Computed values

When NaCl-type lanthanum monoselenide (LaSe) is calculated with r2SCAN, harmonic, the phonon entropy at 298 K calculated with r2SCAN is 81.6 J/(mol K), the max. phonon frequency at q = 0 (r2SCAN, without NAC) is 180 cm⁻¹, the frequency of the leading phonon instability in r²SCAN (negative, 0 if no mode is unstable) is 0 cm⁻¹, the r2SCAN frequency of the lowest optical mode at Γ (negative values denote imaginary frequencies) is 180 cm⁻¹, the average phonon frequency (r2SCAN) is 121 cm⁻¹ and the r2SCAN ZPE is 22.5 meV atom⁻¹. Experiment gives it a standard entropy of 19.4 cal/(mol K) (298 K).

When Heusler TbCu2In is calculated with r2SCAN, the E_above_hull is 29 meV atom⁻¹, the density of states at the Fermi level is 0.32 per eV per atom, the unrenormalized Sommerfeld coefficient γ0 is 3.04 mJ/(mol K²) and the density ρ is 9.29 g/cm^3.

We ran r2SCAN, harmonic on Co3Mn10N13 (C2/m) and found that its phonon entropy at 298 K calculated with r2SCAN is 486 J/(mol K), its max. phonon frequency at q = 0 (r2SCAN, without NAC) is 517 cm⁻¹, its r2SCAN frequency of the lowest optical mode at Γ (negative values denote imaginary frequencies) is 112 cm⁻¹, its average phonon frequency (r2SCAN) is 320 cm⁻¹, its r2SCAN ZPE is 59.4 meV atom⁻¹ and its highest r2SCAN phonon frequency is 535 cm⁻¹.

We ran r2SCAN on spinel Y2MgS4 and found that its heat capacity Cv at 50 K is 33.6 J/(mol K), its heat capacity Cv at 100 K is 90.3 J/(mol K), its heat capacity Cv at 200 K is 143.5 J/(mol K), its heat capacity Cv at 298 K is 159.6 J/(mol K), its heat capacity Cv at 600 K is 170.8 J/(mol K) and its heat capacity Cv at 1000 K is 172.9 J/(mol K).

We ran PBEsol on Mg4SiGe (R-3m) and found that its entropy S at T = 298.15 K is 165.42 J/(mol K).

We ran r2SCAN, harmonic, at constant volume on TiV2N (P4/nmm, #129) and found that its harmonic phonon specific heat Cph at 298 K using the r2SCAN functional is 81.2 J/(mol K).

We ran r2SCAN on HfZrCo (Ima2, #46) and found that its E_above_hull is 90 meV atom⁻¹, its cohesion energy is 5.78 eV atom⁻¹, its density of states at the Fermi level is 0.76 per eV per atom, its unrenormalized Sommerfeld coefficient γ0 is 5.37 mJ/(mol K²), its density ρ is 9.95 g/cm^3 and its ΔEf with SOC is -0.191 eV atom⁻¹.

We ran PBEsol+DMFT on Cr4FeIr4 (Imm2) and found that its electronic specific heat coefficient Cel/T is 36.756 mJ/(mol K²).

We ran r2SCAN on Ba3Pt7Au2 (R-3m, #166) and found that its E_above_hull is 0.0 meV atom⁻¹, its cohesion energy is 5.11 eV atom⁻¹, its density of states at the Fermi level is 0.51 per eV per atom, its unrenormalized Sommerfeld coefficient γ0 is 14.5 mJ/(mol K²), its density ρ is 14.44 g/cm^3 and its ΔEf with SOC is -0.679 eV atom⁻¹.

When RuIrGa2 (P4/mmm, #123) is calculated with PET-OMAD-S (machine-learned potential), the linear CTE α_avg (300 K) is 10.64 ppm/°C, the Grüneisen coefficient at a temperature of 300 K is 2.367, the isobaric heat capacity Cp at T = 300 K is 96.52 J/(mol K) and the entropy S at T = 298.15 K is 133.24 J/(mol K).

We ran r2SCAN on Y2RuIn3 (P6_3/mmc, #194) and found that its E_above_hull is 52 meV atom⁻¹, its cohesion energy is 4.12 eV atom⁻¹, its density of states at the Fermi level is 0.51 per eV per atom, its unrenormalized Sommerfeld coefficient γ0 is 7.20 mJ/(mol K²) and its density ρ is 7.68 g/cm^3.

When Na2LiTaNb2O6 (R3m) is calculated with r2SCAN, harmonic, the ratio of the frequencies just above and just below the lowest phonon gap in r2SCAN (1 for a gapless spectrum) is 1.08, the r2SCAN ZPE is 68.4 meV atom⁻¹ and the phonon entropy at 298 K calculated with r2SCAN is 196 J/(mol K).